First-principles data

Crystal & Symmetry & Functional & Result \\
\hline
H$_2$Mg$_2$O$_5$Sn & No. 44 & GGA-PBEsol & unit cell volume 554.6 Å³; number of atoms in the cell 40 \\
Li6OI4 & Im-3m & r2SCAN+rVV10 & cell volume (Z = 2) 579.3 Å³ \\
As$_8$Hf$_3$Si$_3$ & No. 5 & GGA-PBEsol & unit cell volume 601.2 Å³; number of formula units Z 2; volume per atom 21.47 Å³ \\
AgCoGa$_2$Ni$_4$ & No. 139 & HSE & unit cell volume (16 atoms) 197.1 Å³ \\